DFT results

Formula & Symmetry & System & Functional & Result \\
\hline
Hf1 Sc3 Zn4 & #123 & - & DFT-r2SCAN & interband contribution to ε$_{2}$ at 0.5 eV 29; interband contribution to ε$_{2}$ at 0.75 eV 7.9; interband contribution to ε$_{2}$ at 1 eV 12; interband contribution to ε$_{2}$ at 1.25 eV 20; interband contribution to ε$_{2}$ at 1.5 eV 24; interband contribution to ε$_{2}$ at 2 eV 20 \\
P2 S7 & #2 & - & r2SCAN+rVV10 & bulk modulus B 13 GPa \\
Ag3 Pt1 & #221 & under +3.6% shear between [001] and [110] & DFT-PBEsol & density of states N(E) averaged over approximately E$_{F}$ ± 0.2 eV 0.284 states/eV per atom; mean Fermi speed 8.550 10⁵ m/s; elastic strain energy 3.991 meV per atom; stress in shear 2.344 GPa \\
Ba1 Ca1 Fe1 O6 Sr1 & #216 & - & DFT-r2SCAN & volume 13.5 Å³ per atom \\
Sb1 Se7 Sn5 & #63 & - & r2SCAN+rVV10 & ΔE$_{f}$ -0.38 eV atom⁻¹ \\
Fe6 Ir1 Pt1 & #123 & - & DFT-r2SCAN & bulk modulus B 208 GPa \\
TbRhSi3 & I4mm & - & DFT-r2SCAN & 450 nm reflectance 54 %; 550 nm reflectance 54 %; 633 nm reflectance 56 %; 650 nm reflectance 57 % \\
B8 Ba4 Br3 Ga2 Na1 O18 & #102 & - & DFT-r2SCAN & B–O nearest-neighbor distance 1.36 Å; Ga–O nearest-neighbor distance 1.83 Å; Na–O nearest-neighbor distance 2.52 Å; Ba–O nearest-neighbor distance 2.79 Å; Na–Br nearest-neighbor distance 2.88 Å; Ba–Br nearest-neighbor distance 3.21 Å \\